- PdGeF6 (R-3m): r2SCAN (remark: doubtful: it relaxed to a cell whose proportions differ from the given one's by over 8%) cell volume V (hexagonal axes) 363.7 Å³, number of formula units Z 3, volume per atom 15.16 Å³
- ordered Si₀.₁₂₅Ge₀.₈₇₅ (Pmm2, No. 25): PBE cell volume V (8 atoms) 188.1 Å³, volume per atom 23.51 Å³
- Ga₆O (R-3m, No. 166): LDA cell volume V (hexagonal axes) 834.6 Å³, number of atoms in the cell 42, volume per atom 19.87 Å³
- GeCdSn2SbAs3 (Cm): PET-OMat-S (machine-learned potential) cell volume V 493.7 Å³, number of formula units Z 2
- RhVO₄ (I4₁md, No. 109): PBEsol cell volume V (Z = 4) 240.5 Å³
- S (P4₂/mnm, No. 136): HSE06+D3(BJ) cell volume V (4 atoms) 83.89 Å³
- Cs₂AgSnBr₅Cl (I4mm, No. 107): HSE03 cell volume V (20 atoms) 688.9 Å³, volume per atom 34.45 Å³
- CsTaB₂O₆ (Cm, No. 8): HSE06 cell volume V (Z = 2) 293.4 Å³, volume per atom 14.67 Å³
- NaAgCrO₄ (I-4, No. 82): vdW-DF2 cell volume V 257.9 Å³, number of atoms in the cell 14, volume per atom 18.42 Å³
- BAs (Fmm2): LDA cell volume V 144.5 Å³, number of formula units Z 4, volume per atom 18.06 Å³
- Mg3Zr (P-6m2): HISS+SOC cell volume V 90.39 Å³, number of formula units Z 1
- KFe(SeO₄)₂ (R-3, No. 148): r2SCAN+U cell volume V (hexagonal axes, Z = 3) 525.2 Å³
- Nb₂MoRu₄Ag (P4/mmm, No. 123): r2SCAN cell volume V (8 atoms) 122.7 Å³
- ilmenite CoMnO₃: r2SCAN+U cell volume V (hexagonal axes) 290.7 Å³, number of atoms in the cell 30, volume per atom 9.690 Å³
- Li₃SbO₄ (C2/c, No. 15): r2SCAN cell volume V (Z = 4) 305.3 Å³
- RbLiO (Cmce, No. 64): HSE06 cell volume V 399.6 Å³, number of formula units Z 8
- TaRh₂ (Pnma, No. 62): PBEsol (remark: doubtful: it relaxed to a cell whose proportions differ from the given one's by over 8%) cell volume V (Z = 4) 177.1 Å³
- Zr₁₀AlPb₆Sn (P-31m, No. 162): r2SCAN cell volume V (18 atoms) 408.1 Å³, volume per atom 22.67 Å³
- Ir₂Pd (I4/mmm, No. 139): PBEsol cell volume V 85.51 Å³, number of formula units Z 2
- ThPdAl (P-62m, No. 189): r2SCAN cell volume V (Z = 3) 192.3 Å³, volume per atom 21.37 Å³
- InGa₃TeSe₃ (Cm, No. 8): r2SCAN+D4 cell volume V (16 atoms) 442.7 Å³
- ScHfMo₄ (F-43m, No. 216): PBEsol cell volume V (Z = 4) 421.3 Å³, volume per atom 17.55 Å³
- Al: revPBE+D3(BJ) cell volume V 60.25 Å³, number of atoms in the cell 4
- TiMo (P2₁/m, No. 11): EAM (force field) cell volume V (4 atoms) 66.60 Å³, volume per atom 16.65 Å³